Computed values

PBEsol+DMFT predicts that LaPdPtGe2 [No. 119] has a coefficient of the T-linear term in the electronic heat capacity of 6.610 mJ/(mol K²). PBEsol+DMFT predicts that CrFeSiGe [P4/nmm] (1 + 1 superlattice) has a coefficient of the T-linear term in the electronic heat capacity of 22.912 mJ/(mol K²). PBEsol+DMFT gives SrRu2SiP [No. 107] a coefficient of the T-linear term in the electronic heat capacity of 5.375 mJ/(mol K²). PBEsol+DMFT gives Rh21CoPt2 [No. 71] a coefficient of the T-linear term in the electronic heat capacity of 108.70 mJ/(mol K²). PBEsol+DMFT gives V3Ta2TiC6 [No. 99] a coefficient of the T-linear term in the electronic heat capacity of 16.69 mJ/(mol K²). PBEsol+DMFT gives Ca2Co4B4ON [Cmmm] a coefficient of the T-linear term in the electronic heat capacity of 21.64 mJ/(mol K²). PBEsol+DMFT gives Fe3CoIn4 [P4/mmm] a coefficient of the T-linear term in the electronic heat capacity of 105.12 mJ/(mol K²). PBEsol+DMFT predicts that Co2AgSb4 [No. 166] has a coefficient of the T-linear term in the electronic heat capacity of 8.351 mJ/(mol K²).